{"compound": "tetragonal Al₅NiRu₄", "space_group": "P4/mmm", "method": "r2SCAN", "single-crystal elastic constant C11 [GPa]": 327, "single-crystal elastic constant C12 [GPa]": 155, "single-crystal elastic constant C13 [GPa]": 146, "single-crystal elastic constant C33 [GPa]": 346, "single-crystal elastic constant C44 [GPa]": 126, "single-crystal elastic constant C66 [GPa]": 140}
{"compound": "monoclinic Cl₅CoHgTl", "space_group": "C2/c", "method": "r2SCAN+U+rVV10", "energy separation to the next valence band of the same spin [eV]": 0.01}
{"compound": "orthorhombic BaCaMgP₂", "space_group": "Cmc2₁", "method": "r2SCAN+rVV10", "K0 [GPa]": 49}
{"compound": "monoclinic ordered Cu₂Zn₀.₅Hg₀.₅GeSSe₃", "space_group": "Cm", "system": "(001)-plane biaxial strain: +3%", "method": "PBEsol", "E_strain [meV/atom]": 13.29, "mean in-plane stress σ∥ (positive = tensile) [GPa]": 3.326}
{"compound": "C18H14O3", "space_group": "P-1", "method": "r2SCAN+rVV10 shifted to the HSE06 gap", "calculated offset of the absorption onset above the band gap [eV]": 0.07, "ideal solar cell efficiency for a 0.5 μm thick absorber with direct absorption only [%]": 20.7}
{"compound": "BaNd2ZnS5", "space_group": "I4/mcm", "method": "r2SCAN", "conduction-band effective mass [m_0]": 0.49}
{"compound": "tetragonal Br₅K₃Mn", "space_group": "I4/mcm", "method": "r2SCAN+U+rVV10", "electric field gradient Vzz at Mn [×10²¹ V/m²]": -1.61, "electric field gradient asymmetry η at the manganese nucleus": 0.00, "modulus of the manganese nuclear quadrupole coupling e²Qq/h [MHz]": 12.8, "position of the highest-frequency peak in the manganese NQR spectrum [MHz]": 3.85}
{"compound": "C18H10N4", "space_group": "C2/c", "method": "r2SCAN+rVV10 shifted to the HSE06 gap", "index of refraction for b-polarized light (589 nm)": 1.58, "refractive index at 589 nm at 36° to the c axis": 1.94, "589 nm refractive index along an indicatrix axis inclined at 45° to a": 2.05}
{"compound": "tetragonal AlAu₃Sr₂Zn₄", "space_group": "P4̄m2", "system": "neutral gold self-interstitial, 30-site supercell", "method": "r2SCAN", "maximum host-atom displacement Δr_max [Å]": 2.052}
{"compound": "Ruddlesden-Popper O₄Sr₂Ti", "method": "r2SCAN", "specific heat capacity at 300 K [kJ/(kg K)]": 0.509}
{"compound": "tetragonal AgMn₂Se₄Sn", "space_group": "I4̄2m", "method": "r2SCAN+rVV10", "shortest Mn–Se distance [Å]": 2.52, "shortest Ag–Se distance [Å]": 2.64, "shortest Sn–Se distance [Å]": 2.70}
{"compound": "orthorhombic Nb₂PS₁₀", "space_group": "P2₁2₁2", "system": "vacancy on the niobium sublattice, Wyck. 4c, x/a = 0.21, y/b = 0.75, z/c = 0.43", "method": "HSE06", "remark": "further charges may be stable", "E(0/1-) - E_VBM [eV]": 0.82, "E_CBM - E(0/1-) [eV]": 1.54, "E(1-/2-) - E_VBM [eV]": 1.79, "E_CBM - E(1-/2-) [eV]": 0.57}
{"compound": "RbNaNp2Br8", "space_group": "P-1", "method": "r2SCAN+rVV10", "conduction-band effective mass [m_0]": 27.00}
{"compound": "tetragonal Co₃Ge₃Zr", "space_group": "I4/mmm", "method": "r2SCAN", "calculated density [g/cm3]": 8.31, "energy relative to the most stable decomposition products [meV/atom]": 114, "crystal binding energy relative to isolated atoms [eV atom⁻¹]": 4.75, "electronic density of states at the Fermi level N(EF) [per eV per atom]": 0.38}
{"compound": "trigonal FeO₈TlW₂", "space_group": "P3̄m1", "method": "r2SCAN+U", "conduction-band effective mass [m_0]": 3.90}
{"compound": "tetragonal Ag₂KS₄Sb", "space_group": "I4̄2m", "method": "r2SCAN", "calculated minimum direct energy gap [eV]": 1.54}